In2Se5 in P2_12_12_1 by r2SCAN+D4 => unit-cell volume 812.8 Å³, number of formula units Z 4, volume per atom 29.03 Å³